Crystal & Method & Remark & Result \\
\hline
GaSb/CdS$_{0.0625}$Se$_{0.9375}$ interface (substrate: GaSb(110)) & HSE06+SOC & this method failed a lab check: barrier for electrons & conduction band offset of CdS$_{0.0625}$Se$_{0.9375}$ with respect to GaSb -0.688 eV \\
La$_{0.5}$Y$_{0.5}$Sc$_{0.25}$In$_{0.75}$O$_3$/Ba$_{0.5}$Ca$_{0.5}$ZrO$_3$ interface (substrate: Ba$_{0.5}$Ca$_{0.5}$ZrO$_3$(001)) & a dielectric-dependent hybrid+SOC & this method failed a lab check: barrier for electrons & conduction band offset of Ba$_{0.5}$Ca$_{0.5}$ZrO$_3$ with respect to La$_{0.5}$Y$_{0.5}$Sc$_{0.25}$In$_{0.75}$O$_3$ -0.284 eV \\
InP/In$_{0.6875}$Ga$_{0.3125}$As$_{0.6875}$P$_{0.3125}$ interface (substrate: InAs(001)) & HSE06+SOC & - & conduction band offset of In$_{0.6875}$Ga$_{0.3125}$As$_{0.6875}$P$_{0.3125}$ with respect to InP -0.318 eV; valence band offset of InP with respect to In$_{0.6875}$Ga$_{0.3125}$As$_{0.6875}$P$_{0.3125}$ -0.285 eV; calculated band gap of InP 1.008 eV; calculated band gap of In$_{0.6875}$Ga$_{0.3125}$As$_{0.6875}$P$_{0.3125}$ 0.405 eV \\
InAs/Al$_{0.3125}$Ga$_{0.6875}$As$_{0.125}$Sb$_{0.875}$ interface (substrate: InAs$_{0.6875}$P$_{0.3125}$(001)) & HSE06+SOC & - & conduction band offset of Al$_{0.3125}$Ga$_{0.6875}$As$_{0.125}$Sb$_{0.875}$ with respect to InAs 1.107 eV; valence band offset of InAs with respect to Al$_{0.3125}$Ga$_{0.6875}$As$_{0.125}$Sb$_{0.875}$ -0.427 eV; calculated band gap of InAs 0.310 eV; calculated band gap of Al$_{0.3125}$Ga$_{0.6875}$As$_{0.125}$Sb$_{0.875}$ 0.989 eV \\
Zn$_{0.625}$Mg$_{0.375}$Se$_{0.5}$Te$_{0.5}$/CdS$_{0.875}$Se$_{0.125}$ interface (substrate: InP(001)) & HSE06+SOC & - & conduction band offset of CdS$_{0.875}$Se$_{0.125}$ with respect to Zn$_{0.625}$Mg$_{0.375}$Se$_{0.5}$Te$_{0.5}$ -1.13 eV; valence band offset of Zn$_{0.625}$Mg$_{0.375}$Se$_{0.5}$Te$_{0.5}$ with respect to CdS$_{0.875}$Se$_{0.125}$ 0.856 eV; calculated band gap of Zn$_{0.625}$Mg$_{0.375}$Se$_{0.5}$Te$_{0.5}$ 2.24 eV; calculated band gap of CdS$_{0.875}$Se$_{0.125}$ 1.97 eV \\
GaAs0.375Sb0.625/Al0.4375Ga0.5625As0.5Sb0.5 on InP(001) & HSE06+SOC & - & conduction band offset of Al$_{0.4375}$Ga$_{0.5625}$As$_{0.5}$Sb$_{0.5}$ with respect to GaAs$_{0.375}$Sb$_{0.625}$ 0.345 eV; valence band offset of GaAs$_{0.375}$Sb$_{0.625}$ with respect to Al$_{0.4375}$Ga$_{0.5625}$As$_{0.5}$Sb$_{0.5}$ 0.350 eV; calculated band gap of GaAs$_{0.375}$Sb$_{0.625}$ 0.648 eV; calculated band gap of Al$_{0.4375}$Ga$_{0.5625}$As$_{0.5}$Sb$_{0.5}$ 1.34 eV \\
InAs$_{0.125}$P$_{0.875}$/InP interface (substrate: InP(001)) & HSE06+SOC & - & conduction band offset of InP with respect to InAs$_{0.125}$P$_{0.875}$ 0.0577 eV; valence band offset of InAs$_{0.125}$P$_{0.875}$ with respect to InP 0.0924 eV; calculated band gap of InAs$_{0.125}$P$_{0.875}$ 1.23 eV; calculated band gap of InP 1.38 eV \\
LaAlO3/BiAlO3 on LaAlO3(001) & a dielectric-dependent hybrid+SOC & this method failed a lab check: barrier for electrons & conduction band offset of BiAlO$_3$ with respect to LaAlO$_3$ -1.765 eV \\
In0.375Ga0.625As0.4375Sb0.5625/InAs on InAs(001) & HSE06+SOC & - & conduction band offset of InAs with respect to In$_{0.375}$Ga$_{0.625}$As$_{0.4375}$Sb$_{0.5625}$ -0.416 eV; valence band offset of In$_{0.375}$Ga$_{0.625}$As$_{0.4375}$Sb$_{0.5625}$ with respect to InAs 0.392 eV; calculated band gap of In$_{0.375}$Ga$_{0.625}$As$_{0.4375}$Sb$_{0.5625}$ 0.323 eV; calculated band gap of InAs 0.300 eV \\
GaAs/In0.0625Al0.8125Ga0.125As on GaAs(001) & HSE06+SOC & - & conduction band offset of In$_{0.0625}$Al$_{0.8125}$Ga$_{0.125}$As with respect to GaAs 0.186 eV; valence band offset of GaAs with respect to In$_{0.0625}$Al$_{0.8125}$Ga$_{0.125}$As 0.437 eV; calculated band gap of GaAs 1.30 eV; calculated band gap of In$_{0.0625}$Al$_{0.8125}$Ga$_{0.125}$As 1.93 eV \\
In0.1875Al0.8125Sb/In0.75Al0.25As0.0625Sb0.9375 on InAs0.375Sb0.625(110) & HSE06+SOC & - & conduction band offset of In$_{0.75}$Al$_{0.25}$As$_{0.0625}$Sb$_{0.9375}$ with respect to In$_{0.1875}$Al$_{0.8125}$Sb -0.477 eV; valence band offset of In$_{0.1875}$Al$_{0.8125}$Sb with respect to In$_{0.75}$Al$_{0.25}$As$_{0.0625}$Sb$_{0.9375}$ -0.190 eV; calculated band gap of In$_{0.1875}$Al$_{0.8125}$Sb 1.171 eV; calculated band gap of In$_{0.75}$Al$_{0.25}$As$_{0.0625}$Sb$_{0.9375}$ 0.505 eV \\
GaAs/In$_{0.5}$Ga$_{0.5}$As$_{0.9375}$P$_{0.0625}$ interface (substrate: GaAs(001)) & HSE06+SOC & - & conduction band offset of In$_{0.5}$Ga$_{0.5}$As$_{0.9375}$P$_{0.0625}$ with respect to GaAs -0.319 eV; valence band offset of GaAs with respect to In$_{0.5}$Ga$_{0.5}$As$_{0.9375}$P$_{0.0625}$ -0.152 eV; calculated band gap of GaAs 1.304 eV; calculated band gap of In$_{0.5}$Ga$_{0.5}$As$_{0.9375}$P$_{0.0625}$ 0.833 eV \\
Al$_{0.5625}$Ga$_{0.4375}$As$_{0.125}$Sb$_{0.875}$/In$_{0.625}$Al$_{0.375}$As$_{0.625}$Sb$_{0.375}$ interface (substrate: InAs(001)) & HSE06+SOC & - & conduction band offset of In$_{0.625}$Al$_{0.375}$As$_{0.625}$Sb$_{0.375}$ with respect to Al$_{0.5625}$Ga$_{0.4375}$As$_{0.125}$Sb$_{0.875}$ -0.698 eV; valence band offset of Al$_{0.5625}$Ga$_{0.4375}$As$_{0.125}$Sb$_{0.875}$ with respect to In$_{0.625}$Al$_{0.375}$As$_{0.625}$Sb$_{0.375}$ 0.198 eV; calculated band gap of Al$_{0.5625}$Ga$_{0.4375}$As$_{0.125}$Sb$_{0.875}$ 1.287 eV; calculated band gap of In$_{0.625}$Al$_{0.375}$As$_{0.625}$Sb$_{0.375}$ 0.787 eV \\
Hg0.125Zn0.875Te/GaSb on GaSb(110) & HSE06+SOC & this method failed a lab check: barrier for electrons & conduction band offset of GaSb with respect to Hg$_{0.125}$Zn$_{0.875}$Te -0.389 eV \\
GaAs$_{0.0625}$Sb$_{0.9375}$/Al$_{0.375}$Ga$_{0.625}$Sb interface (substrate: Al$_{0.375}$Ga$_{0.625}$Sb(001)) & HSE06+SOC & - & conduction band offset of Al$_{0.375}$Ga$_{0.625}$Sb with respect to GaAs$_{0.0625}$Sb$_{0.9375}$ 0.412 eV; valence band offset of GaAs$_{0.0625}$Sb$_{0.9375}$ with respect to Al$_{0.375}$Ga$_{0.625}$Sb 0.184 eV; calculated band gap of GaAs$_{0.0625}$Sb$_{0.9375}$ 0.452 eV; calculated band gap of Al$_{0.375}$Ga$_{0.625}$Sb 1.048 eV \\
In$_{0.5}$Al$_{0.3125}$Ga$_{0.1875}$As/AlAs$_{0.5}$Sb$_{0.5}$ interface (substrate: InP(001)) & HSE06+SOC & - & conduction band offset of AlAs$_{0.5}$Sb$_{0.5}$ with respect to In$_{0.5}$Al$_{0.3125}$Ga$_{0.1875}$As 0.598 eV; valence band offset of In$_{0.5}$Al$_{0.3125}$Ga$_{0.1875}$As with respect to AlAs$_{0.5}$Sb$_{0.5}$ -0.146 eV; calculated band gap of In$_{0.5}$Al$_{0.3125}$Ga$_{0.1875}$As 1.11 eV; calculated band gap of AlAs$_{0.5}$Sb$_{0.5}$ 1.57 eV \\
In$_{0.5}$Ga$_{0.5}$P/In$_{0.5}$Al$_{0.25}$Ga$_{0.25}$As$_{0.125}$P$_{0.875}$ interface (substrate: GaAs(001)) & HSE06+SOC & - & conduction band offset of In$_{0.5}$Al$_{0.25}$Ga$_{0.25}$As$_{0.125}$P$_{0.875}$ with respect to In$_{0.5}$Ga$_{0.5}$P 0.103 eV; valence band offset of In$_{0.5}$Ga$_{0.5}$P with respect to In$_{0.5}$Al$_{0.25}$Ga$_{0.25}$As$_{0.125}$P$_{0.875}$ 0.0232 eV; calculated band gap of In$_{0.5}$Ga$_{0.5}$P 1.94 eV; calculated band gap of In$_{0.5}$Al$_{0.25}$Ga$_{0.25}$As$_{0.125}$P$_{0.875}$ 2.07 eV \\
Ge/ZnS$_{0.4375}$Se$_{0.5625}$ interface (substrate: Ge(110)) & HSE06+SOC & this method failed a lab check: barrier for electrons & conduction band offset of ZnS$_{0.4375}$Se$_{0.5625}$ with respect to Ge 0.011 eV \\
GaN/Al$_{0.125}$Ga$_{0.875}$N interface (substrate: GaN(10$\bar{1}$0)) & HSE06+SOC & - & conduction band offset of Al$_{0.125}$Ga$_{0.875}$N with respect to GaN 0.124 eV; calculated band gap of GaN 3.22 eV; calculated band gap of Al$_{0.125}$Ga$_{0.875}$N 3.42 eV \\
MgS$_{0.25}$Se$_{0.75}$/Zn$_{0.5625}$Cd$_{0.4375}$Se interface (substrate: InP(110)) & HSE06+SOC & - & conduction band offset of Zn$_{0.5625}$Cd$_{0.4375}$Se with respect to MgS$_{0.25}$Se$_{0.75}$ -0.919 eV; valence band offset of MgS$_{0.25}$Se$_{0.75}$ with respect to Zn$_{0.5625}$Cd$_{0.4375}$Se -0.936 eV; calculated band gap of MgS$_{0.25}$Se$_{0.75}$ 3.614 eV; calculated band gap of Zn$_{0.5625}$Cd$_{0.4375}$Se 1.759 eV \\
MgS$_{0.25}$Se$_{0.75}$/Hg$_{0.1875}$Cd$_{0.8125}$S interface (substrate: InP(001)) & HSE06+SOC & - & conduction band offset of Hg$_{0.1875}$Cd$_{0.8125}$S with respect to MgS$_{0.25}$Se$_{0.75}$ -1.477 eV; valence band offset of MgS$_{0.25}$Se$_{0.75}$ with respect to Hg$_{0.1875}$Cd$_{0.8125}$S -0.419 eV; calculated band gap of MgS$_{0.25}$Se$_{0.75}$ 3.623 eV; calculated band gap of Hg$_{0.1875}$Cd$_{0.8125}$S 1.727 eV \\
Ca$_{0.5}$Pb$_{0.5}$Zr$_{0.5}$Ge$_{0.5}$O$_3$/NaSbO$_3$ interface (substrate: Ca$_{0.5}$Pb$_{0.5}$Zr$_{0.5}$Ge$_{0.5}$O$_3$(001)) & a dielectric-dependent hybrid+SOC & this method failed a lab check: barrier for electrons & conduction band offset of NaSbO$_3$ with respect to Ca$_{0.5}$Pb$_{0.5}$Zr$_{0.5}$Ge$_{0.5}$O$_3$ -3.06 eV \\
Zn$_{0.1875}$Cd$_{0.8125}$S/MgS$_{0.25}$Se$_{0.75}$ interface (substrate: GaAs(001)) & HSE06+SOC & - & conduction band offset of MgS$_{0.25}$Se$_{0.75}$ with respect to Zn$_{0.1875}$Cd$_{0.8125}$S 1.179 eV; calculated band gap of Zn$_{0.1875}$Cd$_{0.8125}$S 2.228 eV; calculated band gap of MgS$_{0.25}$Se$_{0.75}$ 3.572 eV \\
In$_{0.75}$Ga$_{0.25}$As/In$_{0.25}$Al$_{0.75}$P$_{0.25}$Sb$_{0.75}$ interface (substrate: GaSb(001)) & HSE06+SOC & - & conduction band offset of In$_{0.25}$Al$_{0.75}$P$_{0.25}$Sb$_{0.75}$ with respect to In$_{0.75}$Ga$_{0.25}$As 1.256 eV; valence band offset of In$_{0.75}$Ga$_{0.25}$As with respect to In$_{0.25}$Al$_{0.75}$P$_{0.25}$Sb$_{0.75}$ -0.092 eV; calculated band gap of In$_{0.75}$Ga$_{0.25}$As 0.194 eV; calculated band gap of In$_{0.25}$Al$_{0.75}$P$_{0.25}$Sb$_{0.75}$ 1.357 eV \\
In$_{0.125}$Al$_{0.1875}$Ga$_{0.6875}$As/GaAs interface (substrate: In$_{0.4375}$Ga$_{0.5625}$As(001)) & HSE06+SOC & - & conduction band offset of GaAs with respect to In$_{0.125}$Al$_{0.1875}$Ga$_{0.6875}$As -0.0745 eV; valence band offset of In$_{0.125}$Al$_{0.1875}$Ga$_{0.6875}$As with respect to GaAs -0.140 eV; calculated band gap of In$_{0.125}$Al$_{0.1875}$Ga$_{0.6875}$As 1.02 eV; calculated band gap of GaAs 0.806 eV \\
Al$_{0.125}$Ga$_{0.875}$As/GaAs$_{0.625}$P$_{0.375}$ interface (substrate: Al$_{0.125}$Ga$_{0.875}$As(001)) & HSE06+SOC & - & conduction band offset of GaAs$_{0.625}$P$_{0.375}$ with respect to Al$_{0.125}$Ga$_{0.875}$As 0.135 eV; valence band offset of Al$_{0.125}$Ga$_{0.875}$As with respect to GaAs$_{0.625}$P$_{0.375}$ 0.029 eV; calculated band gap of Al$_{0.125}$Ga$_{0.875}$As 1.436 eV; calculated band gap of GaAs$_{0.625}$P$_{0.375}$ 1.600 eV \\
Zn$_{0.4375}$Cd$_{0.5625}$Se/Zn$_{0.4375}$Cd$_{0.3125}$Mg$_{0.25}$Se$_{0.625}$Te$_{0.375}$ interface (substrate: InP(001)) & HSE06+SOC & - & conduction band offset of Zn$_{0.4375}$Cd$_{0.3125}$Mg$_{0.25}$Se$_{0.625}$Te$_{0.375}$ with respect to Zn$_{0.4375}$Cd$_{0.5625}$Se 0.498 eV; valence band offset of Zn$_{0.4375}$Cd$_{0.5625}$Se with respect to Zn$_{0.4375}$Cd$_{0.3125}$Mg$_{0.25}$Se$_{0.625}$Te$_{0.375}$ -0.375 eV; calculated band gap of Zn$_{0.4375}$Cd$_{0.5625}$Se 1.68 eV; calculated band gap of Zn$_{0.4375}$Cd$_{0.3125}$Mg$_{0.25}$Se$_{0.625}$Te$_{0.375}$ 1.81 eV \\
β-Al$_{0.25}$Ga$_{1.75}$O$_3$/β-Al$_{0.5}$In$_{0.25}$Ga$_{1.25}$O$_3$ interface (substrate: β-Ga$_2$O$_3$($\bar{2}$01)) & a dielectric-dependent hybrid+SOC & - & conduction band offset of β-Al$_{0.5}$In$_{0.25}$Ga$_{1.25}$O$_3$ with respect to β-Al$_{0.25}$Ga$_{1.75}$O$_3$ 0.096 eV; calculated band gap of β-Al$_{0.25}$Ga$_{1.75}$O$_3$ 5.247 eV; calculated band gap of β-Al$_{0.5}$In$_{0.25}$Ga$_{1.25}$O$_3$ 5.183 eV \\
In$_{0.3125}$Ga$_{0.6875}$As$_{0.25}$P$_{0.75}$/In$_{0.375}$Ga$_{0.625}$P interface (substrate: In$_{0.375}$Ga$_{0.625}$P(001)) & HSE06+SOC & - & conduction band offset of In$_{0.375}$Ga$_{0.625}$P with respect to In$_{0.3125}$Ga$_{0.6875}$As$_{0.25}$P$_{0.75}$ 0.078 eV; valence band offset of In$_{0.3125}$Ga$_{0.6875}$As$_{0.25}$P$_{0.75}$ with respect to In$_{0.375}$Ga$_{0.625}$P 0.182 eV; calculated band gap of In$_{0.3125}$Ga$_{0.6875}$As$_{0.25}$P$_{0.75}$ 1.798 eV; calculated band gap of In$_{0.375}$Ga$_{0.625}$P 2.057 eV \\
InAs$_{0.8125}$P$_{0.1875}$/InAs interface (substrate: GaSb(110)) & HSE06+SOC & - & conduction band offset of InAs with respect to InAs$_{0.8125}$P$_{0.1875}$ -0.053 eV; valence band offset of InAs$_{0.8125}$P$_{0.1875}$ with respect to InAs -0.054 eV; calculated band gap of InAs$_{0.8125}$P$_{0.1875}$ 0.360 eV; calculated band gap of InAs 0.253 eV \\
Ge/Si$_{0.84375}$Ge$_{0.15625}$ interface (substrate: Si(110)) & HSE06+SOC & - & conduction band offset of Si$_{0.84375}$Ge$_{0.15625}$ with respect to Ge -0.102 eV; valence band offset of Ge with respect to Si$_{0.84375}$Ge$_{0.15625}$ 0.923 eV; calculated band gap of Ge 0.173 eV; calculated band gap of Si$_{0.84375}$Ge$_{0.15625}$ 0.993 eV \\
In$_{0.0625}$Ga$_{0.9375}$As/In$_{0.1875}$Ga$_{0.8125}$As$_{0.625}$P$_{0.375}$ interface (substrate: AlAs(001)) & HSE06+SOC & - & conduction band offset of In$_{0.1875}$Ga$_{0.8125}$As$_{0.625}$P$_{0.375}$ with respect to In$_{0.0625}$Ga$_{0.9375}$As 0.103 eV; valence band offset of In$_{0.0625}$Ga$_{0.9375}$As with respect to In$_{0.1875}$Ga$_{0.8125}$As$_{0.625}$P$_{0.375}$ 0.150 eV; calculated band gap of In$_{0.0625}$Ga$_{0.9375}$As 1.181 eV; calculated band gap of In$_{0.1875}$Ga$_{0.8125}$As$_{0.625}$P$_{0.375}$ 1.434 eV \\